Computed values

[SevenNet-l3i5+D3(BJ) (machine-learned potential)] Cs2AgTlCl2F4 (space group I4/mmm, No. 139): unit-cell volume = 476.3 Å³, number of formula units Z = 2
[r2SCAN] ordered Mg0.5Zn0.5S (space group P-4m2, No. 115): unit-cell volume = 84.11 Å³, number of atoms in the cell = 4, volume per atom = 21.03 Å³